Computed values

Q: What does LDA+SOC give for C49 HfSi2 (Cmcm, orthorhombic)?
A: The calculated band gap is 0.00 eV.
When it is measured, the band gap is 0 eV (metallic, no gap).

Task: estimate the HSE06 result for CsLiZnTe2 (I-4m2, tetragonal).
Answer: calculated band gap 2.40 eV

Task: estimate the HSE06 result for Mg6Ge2Si (Immm, orthorhombic).
Answer: calculated band gap 0.52 eV

Task: estimate the HSE06 result for CsGa(SeO3)2 (C2/m).
Answer: calculated band gap 5.79 eV

Q: What does HSE06 give for RuAsSe (P-1)?
A: The calculated band gap is 1.54 eV.

Task: estimate the vdW-DF3-opt2 result for TiRe2S4Se2 (P3m1, trigonal) (at 1 GPa).
Answer: calculated band gap 0.00 eV

Task: estimate the HSE06 result for HfZrPtS6 (Cm).
Answer: calculated band gap 1.88 eV

Q: What does rSCAN give for In3Ga2AsSb4 (R3m, rhombohedral)?
A: The calculated band gap is 0.00 eV.